Simulation summary

In7AlP8 (F-43m), neutral P vacancy, site 16e at 0.88 0.88 0.88, P-rich by r2SCAN+rVV10 -> E_form 2.93 eV
hexagonal La2O3 (P-3m1, no. 164), As at an interstitial site (As_{i}) by r2SCAN with HSE06 band edges (remark: further charges may be stable) -> transition level ε(+5/+3) measured from the VBM 1.10 eV, transition level ε(+5/+3) measured down from the CBM 4.19 eV, transition level ε(+3/-1) measured from the VBM 2.92 eV, transition level ε(+3/-1) measured down from the CBM 2.37 eV, transition level ε(-1/-3) measured from the VBM 3.69 eV, transition level ε(-1/-3) measured down from the CBM 1.60 eV